Computed values

HSE gives SrPd$_3$Ge in Imma a unit cell volume of 419.5 Å³ and a number of atoms in the cell of 20. r²SCAN predicts that Na4PtSc3O8 in C2/m has a unit cell volume (Z = 2) of 372.8 Å³ and a volume per atom of 11.65 Å³. GGA-PBE predicts that HfRu$_2$IrO$_8$ in C2/m has a unit cell volume (Z = 2) of 271.4 Å³. r²SCAN gives Ru$_2$NiSn in P4/mmm a unit cell volume (4 atoms) of 57.14 Å³. SevenNet-l3i5 (machine-learned potential) gives Au$_3$Ag in P6$_3$/mmc a unit cell volume (8 atoms) of 145.1 Å³ and a volume per atom of 18.13 Å³. HSE gives Al$_5$P$_3$Bi$_2$ in R3m a unit cell volume (hexagonal axes, Z = 3) of 738.0 Å³. r²SCAN+rVV10 predicts that CsPrSe2 in R-3m has a unit cell volume (hexagonal axes) of 418.2 Å³ and a number of formula units Z of 3. r²SCAN gives LuAlTeO6 in P312 a unit cell volume (9 atoms) of 103.6 Å³ and a volume per atom of 11.51 Å³.